With r²SCAN, we obtain for Ca3AuZn2 (P4/mmm) an unscreened plasma frequency of 5.82 eV, an RMS Fermi velocity of 6.88 ×10⁵ m/s, a ρλ of 11.0 ×10⁻¹⁶ Ω m², a minimum plasma frequency of 5.61 eV, a highest plasma frequency ω<sub>p</sub> in any direction of 5.93 eV and a ρ<sub>0λ</sub> along the best axis of 10.5 ×10⁻¹⁶ Ω m².

Calculations on La<sub>2</sub>AgAuSi<sub>2</sub> (P-6m2) with r²SCAN yield an unscreened plasma frequency of 1.92 eV, an RMS Fermi velocity of 3.36 ×10⁵ m/s, a ρλ of 57.8 ×10⁻¹⁶ Ω m², a minimum plasma frequency of 0.95 eV, a highest plasma frequency ω<sub>p</sub> in any direction of 2.25 eV and a ρ<sub>0λ</sub> along the best axis of 43.2 ×10⁻¹⁶ Ω m².

Calculations on Zn<sub>2</sub>Ga<sub>5</sub>Al<sub>2</sub> (Ima2) with r²SCAN yield an unscreened plasma frequency of 6.14 eV, an RMS Fermi velocity of 8.88 ×10⁵ m/s, a ρλ of 12.4 ×10⁻¹⁶ Ω m², a minimum plasma frequency of 5.40 eV, a highest plasma frequency ω<sub>p</sub> in any direction of 6.88 eV and a ρ<sub>0λ</sub> along the best axis of 10.3 ×10⁻¹⁶ Ω m².

With r²SCAN, we obtain for Sr<sub>2</sub>PtAu<sub>3</sub>Ge<sub>4</sub> (P-4m2) an unscreened plasma frequency of 5.04 eV, an RMS Fermi velocity of 6.72 ×10⁵ m/s, a ρλ of 14.0 ×10⁻¹⁶ Ω m², a minimum plasma frequency of 3.37 eV, a highest plasma frequency ω<sub>p</sub> in any direction of 5.70 eV and a ρ<sub>0λ</sub> along the best axis of 10.9 ×10⁻¹⁶ Ω m².

With r²SCAN, we obtain for LiYCuIn (F-43m) an unscreened plasma frequency of 1.69 eV, an RMS Fermi velocity of 3.52 ×10⁵ m/s and a ρλ of 62.5 ×10⁻¹⁶ Ω m².

With r²SCAN, we obtain for Au9In4 (P-43m) an unscreened plasma frequency of 4.46 eV, an RMS Fermi velocity of 8.92 ×10⁵ m/s and a ρλ of 23.4 ×10⁻¹⁶ Ω m².

With r²SCAN, we obtain for Sr3ScZn4 (P4/mmm) an unscreened plasma frequency of 3.65 eV, an RMS Fermi velocity of 4.52 ×10⁵ m/s, a ρλ of 18.4 ×10⁻¹⁶ Ω m², a minimum plasma frequency of 1.68 eV, a highest plasma frequency ω<sub>p</sub> in any direction of 4.31 eV and a ρ<sub>0λ</sub> along the best axis of 13.5 ×10⁻¹⁶ Ω m².

Calculations on VWP<sub>4</sub> (Cm) with r²SCAN yield an unscreened plasma frequency of 2.70 eV, an RMS Fermi velocity of 3.56 ×10⁵ m/s, a ρλ of 26.2 ×10⁻¹⁶ Ω m², a minimum plasma frequency of 1.92 eV, a highest plasma frequency ω<sub>p</sub> in any direction of 3.67 eV and a ρ<sub>0λ</sub> along the best axis of 15.9 ×10⁻¹⁶ Ω m².

With r2SCAN+rVV10, we obtain for SnAs<sub>2</sub>Te<sub>4</sub> (Cmcm) an unscreened plasma frequency of 0.40 eV, an RMS Fermi velocity of 3.31 ×10⁵ m/s, a minimum plasma frequency of 0.26 eV, a highest plasma frequency ω<sub>p</sub> in any direction of 0.47 eV and a ρ<sub>0λ</sub> along the best axis of 833 ×10⁻¹⁶ Ω m².

With r2SCAN+rVV10, we obtain for Sc3C2 (R-3m) an unscreened plasma frequency of 2.03 eV, an RMS Fermi velocity of 3.16 ×10⁵ m/s, a ρλ of 38.7 ×10⁻¹⁶ Ω m², a minimum plasma frequency of 0.28 eV, a highest plasma frequency ω<sub>p</sub> in any direction of 2.48 eV and a ρ<sub>0λ</sub> along the best axis of 26.0 ×10⁻¹⁶ Ω m².

With r²SCAN, we obtain for MgPt<sub>2</sub>Sn<sub>2</sub> (Pmmn) an unscreened plasma frequency of 5.30 eV, an RMS Fermi velocity of 8.66 ×10⁵ m/s, a ρλ of 15.7 ×10⁻¹⁶ Ω m², a minimum plasma frequency of 3.46 eV, a highest plasma frequency ω<sub>p</sub> in any direction of 6.18 eV and a ρ<sub>0λ</sub> along the best axis of 11.9 ×10⁻¹⁶ Ω m².

Calculations on TiVBi (I4/mmm) with r2SCAN+rVV10 yield an unscreened plasma frequency of 2.99 eV, an RMS Fermi velocity of 3.40 ×10⁵ m/s, a ρλ of 21.1 ×10⁻¹⁶ Ω m², a minimum plasma frequency of 0.85 eV, a highest plasma frequency ω<sub>p</sub> in any direction of 3.61 eV and a ρ<sub>0λ</sub> along the best axis of 14.5 ×10⁻¹⁶ Ω m².

With r²SCAN, we obtain for HfPtAu (P4/mmm) an unscreened plasma frequency of 4.31 eV, an RMS Fermi velocity of 6.13 ×10⁵ m/s, a ρλ of 16.7 ×10⁻¹⁶ Ω m², a minimum plasma frequency of 3.40 eV, a highest plasma frequency ω<sub>p</sub> in any direction of 4.70 eV and a ρ<sub>0λ</sub> along the best axis of 14.1 ×10⁻¹⁶ Ω m².

With r²SCAN, we obtain for FeCo<sub>14</sub>Ni (Amm2) an unscreened plasma frequency of 6.14 eV, an RMS Fermi velocity of 5.23 ×10⁵ m/s, a ρλ of 10.3 ×10⁻¹⁶ Ω m², a minimum plasma frequency of 6.07 eV, a highest plasma frequency ω<sub>p</sub> in any direction of 6.26 eV and a ρ<sub>0λ</sub> along the best axis of 9.90 ×10⁻¹⁶ Ω m².

With r²SCAN, we obtain for BaRh<sub>2</sub>SnSb (P4/nmm) an unscreened plasma frequency of 3.61 eV, an RMS Fermi velocity of 3.96 ×10⁵ m/s, a ρλ of 16.6 ×10⁻¹⁶ Ω m², a minimum plasma frequency of 2.17 eV, a highest plasma frequency ω<sub>p</sub> in any direction of 4.15 eV and a ρ<sub>0λ</sub> along the best axis of 12.8 ×10⁻¹⁶ Ω m².

Calculations on Sc<sub>3</sub>Hf<sub>3</sub>TaN<sub>8</sub> (R-3m) with r²SCAN yield an unscreened plasma frequency of 4.81 eV, an RMS Fermi velocity of 8.51 ×10⁵ m/s, a ρλ of 18.1 ×10⁻¹⁶ Ω m², a minimum plasma frequency of 4.79 eV, a highest plasma frequency ω<sub>p</sub> in any direction of 4.84 eV and a ρ<sub>0λ</sub> along the best axis of 17.7 ×10⁻¹⁶ Ω m².

With r²SCAN, we obtain for Ca<sub>4</sub>InGeN<sub>2</sub> (Amm2) an unscreened plasma frequency of 3.00 eV, an RMS Fermi velocity of 5.66 ×10⁵ m/s, a ρλ of 35.2 ×10⁻¹⁶ Ω m², a minimum plasma frequency of 0.36 eV, a highest plasma frequency ω<sub>p</sub> in any direction of 4.71 eV and a ρ<sub>0λ</sub> along the best axis of 16.0 ×10⁻¹⁶ Ω m².

With r²SCAN, we obtain for Pd<sub>3</sub>Au<sub>2</sub>Sn<sub>2</sub> (R-3m) an unscreened plasma frequency of 6.40 eV, an RMS Fermi velocity of 8.44 ×10⁵ m/s, a ρλ of 10.5 ×10⁻¹⁶ Ω m², a minimum plasma frequency of 5.20 eV, a highest plasma frequency ω<sub>p</sub> in any direction of 6.92 eV and a ρ<sub>0λ</sub> along the best axis of 9.34 ×10⁻¹⁶ Ω m².

Calculations on Mn<sub>8</sub>Ru (I4/mmm) with r²SCAN yield an unscreened plasma frequency of 2.46 eV, an RMS Fermi velocity of 2.41 ×10⁵ m/s, a ρλ of 22.6 ×10⁻¹⁶ Ω m², a minimum plasma frequency of 1.70 eV, a highest plasma frequency ω<sub>p</sub> in any direction of 3.53 eV and a ρ<sub>0λ</sub> along the best axis of 12.0 ×10⁻¹⁶ Ω m².

With r2SCAN+U+rVV10, we obtain for NaV<sub>2</sub>Br<sub>6</sub> (C2/m) an unscreened plasma frequency of 0.44 eV, an RMS Fermi velocity of 0.81 ×10⁵ m/s, a ρλ of 225 ×10⁻¹⁶ Ω m², a minimum plasma frequency of 0.23 eV, a highest plasma frequency ω<sub>p</sub> in any direction of 0.58 eV and a ρ<sub>0λ</sub> along the best axis of 139 ×10⁻¹⁶ Ω m².

With r2SCAN+rVV10, we obtain for Sr<sub>2</sub>GaSnSe<sub>5</sub> (Cmc2<sub>1</sub>) an unscreened plasma frequency of 1.81 eV, an RMS Fermi velocity of 2.87 ×10⁵ m/s, a ρλ of 46.3 ×10⁻¹⁶ Ω m², a minimum plasma frequency of 1.28 eV, a highest plasma frequency ω<sub>p</sub> in any direction of 2.27 eV and a ρ<sub>0λ</sub> along the best axis of 28.2 ×10⁻¹⁶ Ω m².

Calculations on Fr<sub>4</sub>Rb<sub>3</sub>F<sub>8</sub> (C2/m) with r²SCAN yield an unscreened plasma frequency of 0.52 eV, an RMS Fermi velocity of 0.68 ×10⁵ m/s, a ρλ of 157 ×10⁻¹⁶ Ω m², a minimum plasma frequency of 0.23 eV, a highest plasma frequency ω<sub>p</sub> in any direction of 0.74 eV and a ρ<sub>0λ</sub> along the best axis of 81.1 ×10⁻¹⁶ Ω m².

With r²SCAN, we obtain for Zr3Ag2Zn (P4/mmm) an unscreened plasma frequency of 3.21 eV, an RMS Fermi velocity of 3.40 ×10⁵ m/s, a ρλ of 17.4 ×10⁻¹⁶ Ω m², a minimum plasma frequency of 2.39 eV, a highest plasma frequency ω<sub>p</sub> in any direction of 3.56 eV and a ρ<sub>0λ</sub> along the best axis of 14.3 ×10⁻¹⁶ Ω m².

With r²SCAN, we obtain for La<sub>2</sub>In<sub>2</sub>Ge (Cmcm) an unscreened plasma frequency of 2.74 eV, an RMS Fermi velocity of 4.36 ×10⁵ m/s, a ρλ of 30.4 ×10⁻¹⁶ Ω m², a minimum plasma frequency of 1.66 eV, a highest plasma frequency ω<sub>p</sub> in any direction of 3.84 eV and a ρ<sub>0λ</sub> along the best axis of 15.8 ×10⁻¹⁶ Ω m².